Computed values

Calculations on TlAgMnSnI6 (R3) with TASK (remark: another spin order may be lower) yield a magnetic moment of 5.0 μB/formula unit.

With HSE06 hybrid DFT, we obtain for Ni2FeGaN (P4/mmm) a total spin moment per formula unit of 2.38 μB.

With DFT (PBEsol), we obtain for FeV2Si2 (P4/mbm) (remark: other calculations of this phase find no net moment) a magnetic moment of 1.32 μB/formula unit.

With DFT (PBEsol), we obtain for Zn3BeB6O13 (R3m) a net moment per formula unit of 0.00 μB.

With r2SCAN+rVV10, we obtain for Y2Se2S (Cmcm) a net magnetic moment of 0.00 μB/formula unit.

With r2SCAN+rVV10, we obtain for Ta10Se5S14 (R3) (remark: the magnetic order is undecided) a total spin moment of 0.04 μB/formula unit.

Calculations on Na2SrPuS4 (P2/m) with r2SCAN meta-GGA yield a magnetic moment of 4.0 μB/formula unit.

With r2SCAN meta-GGA, we obtain for Hf2NiPt5 (Amm2) a magnetic moment of 0.00 μB per formula unit.